Crystal & Method & r²SCAN spin-splitting energy ΔE at the VBM [meV] & Rashba parameter at the VBM (r2SCAN) [eV Å] & Conduction-band-edge spin splitting calculated with r²SCAN [meV] & Rashba parameter at the conduction band minimum (r2SCAN) [eV Å] & r2SCAN VBM valley splitting [meV] \\
\hline
vacancy-ordered double perovskite rubidium hexabromotitanate(IV) & r2SCAN with spin-orbit coupling & 0.000 & 0.00 & 0.000 & 0.00 & 0.000 \\